PET-OMat-S (machine-learned potential) predicts that Co4AgRu5 (P4/mmm, No. 123) has a lowest optical phonon at the zone centre (negative if imaginary) of 55.91 cm⁻¹. PET-OMat-S (machine-learned potential) predicts that Hg5S2Se3 (I-4m2) has a lowest optical phonon at the zone centre (negative if imaginary) of 20.97 cm⁻¹. DFT-r2SCAN predicts that ZnS (R3m) has a lowest optical phonon at the zone centre (negative if imaginary) of 57.64 cm⁻¹. HSE06+D3 gives TiCl4 (I-42m, No. 121) a lowest optical phonon at the zone centre (negative if imaginary) of 49.14 cm⁻¹. In the lab, Ge (Fd-3m) shows a thermal conductivity of 59 W/(m K) (300 K). DFT-r2SCAN predicts that Ge (Pbam, No. 55) has a lowest optical phonon at the zone centre (negative if imaginary) of 53.64 cm⁻¹, a mean lattice thermal conductivity at 300 K of 23.58 W/(m K) and a mean lattice thermal conductivity at 300 K with a single isotope of each element of 25.43 W/(m K). BEEF-vdW predicts that Ga2AlPAs2 (I-4m2) has a lowest optical phonon at the zone centre (negative if imaginary) of 82.25 cm⁻¹. DFT-PBEsol predicts that MoIr5Al4 (P4/mmm) has a lowest optical phonon at the zone centre (negative if imaginary) of 63.70 cm⁻¹. r2SCAN+D3(BJ) predicts that In2Ga6Se7S (P3m1, No. 156) (+1% biaxial strain in (0001), no Poisson relaxation) has a lowest optical phonon at the zone centre (negative if imaginary) of 11.08 cm⁻¹. PET-OMat-S (machine-learned potential) predicts that ordered TiSi0.5Ge0.5 (Cmmm, No. 65) has a lowest optical phonon at the zone centre (negative if imaginary) of -72.61 cm⁻¹. optB88-vdW predicts that 4H-Ag (+2% (0001) biaxial strain) has a lowest optical phonon at the zone centre (negative if imaginary) of 62.09 cm⁻¹. DFT-HSE06 predicts that Rb2CuF5 (P4/mmm, No. 123) (remark: not the ground state) has a lowest optical phonon at the zone centre (negative if imaginary) of 62.90 cm⁻¹. DFT-PBEsol predicts that B2 PdCu (-1.5% (111) biaxial strain) has a lowest optical phonon at the zone centre (negative if imaginary) of 215.6 cm⁻¹. optPBE-vdW predicts that InSbS4 (P2/m) (-1.5% uniaxial strain along [010], other dimensions held) has a lowest optical phonon at the zone centre (negative if imaginary) of 66.66 cm⁻¹. DFT-PBEsol predicts that In4Al4PAs7 (R3m, No. 160) has a lowest optical phonon at the zone centre (negative if imaginary) of 25.94 cm⁻¹. PET-OMat-S (machine-learned potential) gives Rh2Fe3 (I4/mmm, No. 139) a lowest optical phonon at the zone centre (negative if imaginary) of 119.7 cm⁻¹. DFT-PBEsol gives La3Ru2Ge3 (C2/m) a lowest optical phonon at the zone centre (negative if imaginary) of 16.39 cm⁻¹. DFT-r2SCAN gives hexagonal Ga2S3 (P61, No. 169) (+1% (11-20) biaxial strain) a lowest optical phonon at the zone centre (negative if imaginary) of 44.35 cm⁻¹. DFT-PBEsol predicts that TiTaNbIr (F-43m) (-1.5% biaxial strain in the (001) plane, other dimensions held) has a lowest optical phonon at the zone centre (negative if imaginary) of 166.1 cm⁻¹. DFT-r2SCAN predicts that CdSrICl3 (R3m, No. 160) has a lowest optical phonon at the zone centre (negative if imaginary) of 19.61 cm⁻¹, a mean electronic relative permittivity of 3.150, a long-wavelength refractive index (mean over directions) of 1.775 and a birefringence (extraordinary less ordinary index) of -0.143. DFT-PBEsol gives wurtzite GaAs (under +2.25% shear between [0001] and [11-20]) a lowest optical phonon at the zone centre (negative if imaginary) of 53.94 cm⁻¹. PET-MAD-S 1.6 (machine-learned potential) gives RuTi3CN (Amm2, No. 38) a lowest optical phonon at the zone centre (negative if imaginary) of 50.13 cm⁻¹. DFT-PBEsol predicts that Pb3GeSn2 (P3m1) has a lowest optical phonon at the zone centre (negative if imaginary) of 20.74 cm⁻¹. PET-OMat-S (machine-learned potential) predicts that Sc2NiZn3 (R-3m, No. 166) has a lowest optical phonon at the zone centre (negative if imaginary) of 68.50 cm⁻¹. BEEF-vdW predicts that Hg3Zn2Te5 (I-4m2) (remark: doubtful: the result may have an error that comes from the set-up or the analysis) has a lowest optical phonon at the zone centre (negative if imaginary) of -62.99 cm⁻¹. DFT-r2SCAN gives Nb2V3Al (R-3m, No. 166) (+2.4% biaxial strain in (11-20), no Poisson relaxation) a lowest optical phonon at the zone centre (negative if imaginary) of 128.3 cm⁻¹. rVV10 predicts that AsSBr (P-1, No. 2) (pressure: 6 GPa) has a lowest optical phonon at the zone centre (negative if imaginary) of 68.47 cm⁻¹. DFT-r2SCAN gives AgInTe2O8 (C2/m, No. 12) a lowest optical phonon at the zone centre (negative if imaginary) of 51.46 cm⁻¹. DFT-PBEsol predicts that Ge4SSe2Te (Cmmm, No. 65) has a lowest optical phonon at the zone centre (negative if imaginary) of -88.69 cm⁻¹. DFT-PBEsol predicts that Sn3Ge2Pb7 (Cm, No. 8) has a lowest optical phonon at the zone centre (negative if imaginary) of 11.22 cm⁻¹. DFT-PBEsol predicts that Nb8Ag (I4/mmm) (-0.5% biaxial strain in the (001) plane) has a lowest optical phonon at the zone centre (negative if imaginary) of 108.5 cm⁻¹. PET-MAD-S 1.6 (machine-learned potential) predicts that Mg3Y3IrZn2 (P-62m) has a lowest optical phonon at the zone centre (negative if imaginary) of 80.57 cm⁻¹. DFT-HSE06 gives Cu2GeS3 (Imm2) (-0.75% uniaxial strain along [010]) a lowest optical phonon at the zone centre (negative if imaginary) of 68.83 cm⁻¹.